Computed values

## MgInAlO4 [R3m, No. 160], uniaxial [0001] strain of +2%
r2SCAN50 results
calculated minimum direct band gap: 7.822 eV

## AuRhTe2 [R-3m, No. 166]
r2SCAN+rVV10 results
plasma frequency: 1.40 eV
root-mean-square Fermi velocity: 3.58 ×10⁵ m/s
interconnect figure of merit ρλ: 92.5 ×10⁻¹⁶ Ω m²
minimum plasma frequency: 1.29 eV
largest principal plasma frequency: 1.60 eV
product of bulk resistivity and mean free path (ρ_0λ) along the optimal axis: 75.2 ×10⁻¹⁶ Ω m²